{"formula": "Zn4PtIrGe2", "sg": "P-6m2, no. 187", "xc": "r2SCAN meta-GGA", "DOS(E_F) (with SOC) [per eV per atom]": 0.17}
{"formula": "L21 InNi2U", "xc": "r2SCAN meta-GGA", "DOS(E_F) (with SOC) [per eV per atom]": 1.11}
{"formula": "Al3IrCa2", "sg": "P63/mmc, no. 194", "xc": "r2SCAN meta-GGA", "DOS(E_F) (with SOC) [per eV per atom]": 0.44, "cohesive energy including spin-orbit coupling [eV per atom]": 4.20}
{"formula": "AlInIr2", "sg": "P4/mmm, no. 123", "xc": "r2SCAN meta-GGA", "DOS(E_F) (with SOC) [per eV per atom]": 0.32}
{"formula": "La2Pt4Ga3Si", "sg": "P-4m2", "xc": "r2SCAN meta-GGA", "DOS(E_F) (with SOC) [per eV per atom]": 0.54}
{"formula": "SnNbZrC", "sg": "P-3m1, no. 164", "xc": "r2SCAN meta-GGA", "DOS(E_F) (with SOC) [per eV per atom]": 0.35}
{"formula": "GaCu4Te5", "sg": "R3m, no. 160", "xc": "r²SCAN+rVV10", "DOS(E_F) (with SOC) [per eV per atom]": 0.52}
{"formula": "IrRuFeV", "sg": "Pmmm, no. 47", "xc": "r2SCAN meta-GGA", "DOS(E_F) (with SOC) [per eV per atom]": 0.67, "cohesive energy including spin-orbit coupling [eV per atom]": 5.70}
{"formula": "La5Rh2Sb", "sg": "I4/mcm", "xc": "r2SCAN meta-GGA", "DOS(E_F) (with SOC) [per eV per atom]": 0.71}
{"formula": "Al2InPt2PdZr3", "sg": "Amm2, no. 38", "xc": "r2SCAN meta-GGA", "DOS(E_F) (with SOC) [per eV per atom]": 0.26}
{"formula": "Sc2CuAu2ZnAl2", "sg": "P-4m2", "xc": "r2SCAN meta-GGA", "DOS(E_F) (with SOC) [per eV per atom]": 0.21}
{"formula": "Zr10Sn7", "sg": "P-31m", "xc": "r2SCAN meta-GGA", "DOS(E_F) (with SOC) [per eV per atom]": 0.55}
{"formula": "CrCuNaTe3", "sg": "P21/m, no. 11", "xc": "r²SCAN+rVV10", "DOS(E_F) (with SOC) [per eV per atom]": 0.30}
{"formula": "Al2IrFe", "sg": "P4/mmm, no. 123", "xc": "r2SCAN meta-GGA", "DOS(E_F) (with SOC) [per eV per atom]": 0.15, "cohesive energy including spin-orbit coupling [eV per atom]": 5.15}
{"formula": "Ga5Mn2Ta", "sg": "I4/mmm, no. 139", "xc": "r2SCAN meta-GGA", "DOS(E_F) (with SOC) [per eV per atom]": 0.40}
{"formula": "Sn3Pt4PdSr2", "sg": "P-4m2, no. 115", "xc": "r2SCAN meta-GGA", "DOS(E_F) (with SOC) [per eV per atom]": 0.50}